First-principles data

Sr<sub>4</sub>NiPtCu<sub>2</sub>P<sub>4</sub> (Imm2, orthorhombic), -1% biaxial strain in the (001) plane; MACE-MPA-0 (machine-learned potential); strain energy E<sub>s</sub> 1.797 meV atom⁻¹; avg. in-plane stress (+ = tension) -1.388 GPa